Compound	Space group	Functional	Volume per atom [Å³/atom]
Au2GaAl3	I-42d	DFT (r2SCAN)	18